First-principles data

AgCdSbS4 (I-4) | r²SCAN+D3(BJ) | directional harmonic mean hole mass ⟨1/m_h*⟩⁻¹ 1.016 m_e
Al4C2SSe (I-4) | MS2 | directional harmonic mean hole mass ⟨1/m_h*⟩⁻¹ 0.467 m_e
C₂₆H₁₂S₈ (P1̄) | rVV10 (remark: doubtful: the cell may not be fully relaxed) | directional harmonic mean hole mass ⟨1/m_h*⟩⁻¹ 1.130 m_e
BiTeF (P3m1) | vdW-DF3-opt2 | directional harmonic mean hole mass ⟨1/m_h*⟩⁻¹ 0.438 m_e | G_VRH 15.54 GPa | Hill Young's modulus E_H 40.38 GPa | elastic stiffness c11 93.43 GPa | elastic stiffness c12 37.34 GPa